DFT results

Task: estimate the r²SCAN result for tetragonal Cu2MgO4 (space group #141).
Answer: hole mass (in the ab plane) 6.6 m_e and hole mass (along c) 2.6 m_e

Task: estimate the r²SCAN result for Ba2B2O5 (space group P-1).
Answer: electron mass (at 6° from the normal to the ac plane) 0.50 m_e, electron mass (at 22° from the normal to the bc plane) 0.60 m_e and electron mass (at 6° from [101]) 0.63 m_e

Q: What does HSE06 give for Cs2Mg(H2P2O7)2·2H2O (space group P-1)?
A: The electronic permittivity is 2.27, the refractive index is 1.51, the birefringence is 0.036, the reflectance below the gap is 0.041 and the electronic polarisability is 27.6 Å³ per formula unit.

Q: What does r²SCAN give for tetragonal CrCuMgSnVZn (space group #123)?
A: The theoretical band gap is 0.00 eV.

Q: What does HSE06 on a learned potential's paths give for copper vacancy hopping in orthorhombic CaCuSTe2Y (space group #63) (ion charge: 1, path: the easiest)?
A: The migration barrier is 0.62 eV.

Task: estimate the r²SCAN result for Ba2Li2STeF2 (space group P4mm).
Answer: mean electron mass 0.57 electron masses

Task: estimate the r2SCAN+rVV10 result for Ga3AlP4 (space group I-42m).
Answer: largest acousto-optic figure of merit for longitudinal sound 10.57 10⁻¹⁵ s³/kg, largest Brillouin figure n⁷p²/ρv 13.6 10⁻⁹ m² s/kg, change of the mean refractive index with pressure -6.68 10⁻³ per GPa and largest stress-optic coefficient 17.5 per TPa

Q: What does GGA-PBEsol give for sodium on the bismuth site in tetragonal Bi2MgO6 (space group #136) (on 1 of 8 sublattice sites)?
A: The net spin moment of the cell is 3.983 μB and the largest spin moment on one atom is 0.669 μB.